Calculated properties

Compound; Symmetry; Method; Result
Cl2 Eu2 O3 Si1; I4/m, no. 87; r²SCAN; "rms displacement at 298 K (Cl, c) 0.182 Å; rms displacement at 298 K (Cl, perpendicular to c) 0.131 Å"
Gd1 O19 Ta7; P-6c2, no. 188; r²SCAN; "rms displacement at 298 K (Gd, c) 0.084 Å; rms displacement at 298 K (Gd, perpendicular to c) 0.072 Å; rms displacement at 298 K (Ta, c) 0.056 Å; rms displacement at 298 K (Ta, perpendicular to c) 0.067 Å; rms displacement at 298 K (O, c) 0.082 Å; rms displacement at 298 K (O, perpendicular to c) 0.084 Å"
Cl6 W1; P-3m1, no. 164; r2SCAN+rVV10; "rms displacement at 298 K (W, c) 0.136 Å; rms displacement at 298 K (W, perpendicular to c) 0.129 Å; rms displacement at 298 K (Cl, c) 0.170 Å; rms displacement at 298 K (Cl, perpendicular to c) 0.168 Å"
K1 Li1 O4 S1; P31c, no. 159; r²SCAN; "rms displacement at 298 K (O, c) 0.177 Å; rms displacement at 298 K (O, perpendicular to c) 0.157 Å"
Ag1 Mg4 Zn1; I422, no. 97; r²SCAN; "rms displacement at 298 K (Mg, c) 0.116 Å; rms displacement at 298 K (Mg, perpendicular to c) 0.131 Å; rms displacement at 298 K (Ag, c) 0.093 Å; rms displacement at 298 K (Ag, perpendicular to c) 0.116 Å; rms displacement at 298 K (Zn, c) 0.093 Å; rms displacement at 298 K (Zn, perpendicular to c) 0.121 Å"
Al1 O6 V1 Y2; P21/c, no. 14; r2SCAN+U; "rms displacement at 298 K (V, a) 0.054 Å; rms displacement at 298 K (V, b) 0.055 Å; rms displacement at 298 K (V, c) 0.055 Å; rms displacement at 298 K (O, a) 0.071 Å; rms displacement at 298 K (O, b) 0.069 Å; rms displacement at 298 K (O, c) 0.070 Å"
N3 Y2 Zr2; C2/m, no. 12; r²SCAN; "rms displacement at 298 K (N, a) 0.069 Å; rms displacement at 298 K (N, b) 0.067 Å; rms displacement at 298 K (N, c) 0.067 Å"
Bi1 Fe2 O6 Sc1; R3, no. 146; r2SCAN+U; "rms displacement at 298 K (Bi, c) 0.076 Å; rms displacement at 298 K (Bi, perpendicular to c) 0.078 Å; rms displacement at 298 K (Fe, c) 0.072 Å; rms displacement at 298 K (Fe, perpendicular to c) 0.068 Å; rms displacement at 298 K (Sc, c) 0.073 Å; rms displacement at 298 K (Sc, perpendicular to c) 0.068 Å"
Ca4 Hf4 O11; Pm, no. 6; r²SCAN; "rms displacement at 298 K (O, a) 0.083 Å; rms displacement at 298 K (O, b) 0.096 Å; rms displacement at 298 K (O, c) 0.083 Å"
C1 F2 Y2; P-3m1, no. 164; r²SCAN; "rms displacement at 298 K (Y, c) 0.066 Å; rms displacement at 298 K (Y, perpendicular to c) 0.066 Å; rms displacement at 298 K (C, c) 0.079 Å; rms displacement at 298 K (C, perpendicular to c) 0.073 Å; rms displacement at 298 K (F, c) 0.086 Å; rms displacement at 298 K (F, perpendicular to c) 0.090 Å"
Al2 Fe1 O4; I41/amd, no. 141; r2SCAN+U; "rms displacement at 298 K (Fe, c) 0.062 Å; rms displacement at 298 K (Fe, perpendicular to c) 0.079 Å; rms displacement at 298 K (Al, c) 0.061 Å; rms displacement at 298 K (Al, perpendicular to c) 0.061 Å; rms displacement at 298 K (O, c) 0.065 Å; rms displacement at 298 K (O, perpendicular to c) 0.066 Å"
Cs1 F4 I1 O1; Pnma, no. 62; r²SCAN; "rms displacement at 298 K (Cs, a) 0.193 Å; rms displacement at 298 K (Cs, b) 0.178 Å; rms displacement at 298 K (Cs, c) 0.173 Å; rms displacement at 298 K (I, a) 0.161 Å; rms displacement at 298 K (I, c) 0.164 Å"
Ag2 F8 Sn1 Sr1; P2/m, no. 10; r²SCAN; "rms displacement at 298 K (Ag, a) 0.175 Å; rms displacement at 298 K (Ag, b) 0.119 Å; rms displacement at 298 K (Ag, c) 0.125 Å; rms displacement at 298 K (Sr, a) 0.116 Å; rms displacement at 298 K (Sr, b) 0.095 Å; rms displacement at 298 K (Sr, c) 0.129 Å"
WMoTe2S2; P-6m2; r2SCAN+rVV10; "rms displacement at 298 K (S, c) 0.073 Å; rms displacement at 298 K (S, perpendicular to c) 0.077 Å"
La2 Ni1 O6 Zn1; R-3, no. 148; r2SCAN+U; "rms displacement at 298 K (O, c) 0.098 Å; rms displacement at 298 K (O, perpendicular to c) 0.088 Å"
Au5 Sr1; P6/mmm, no. 191; r²SCAN; "rms displacement at 298 K (Sr, c) 0.162 Å; rms displacement at 298 K (Sr, perpendicular to c) 0.116 Å; rms displacement at 298 K (Au, c) 0.091 Å; rms displacement at 298 K (Au, perpendicular to c) 0.115 Å"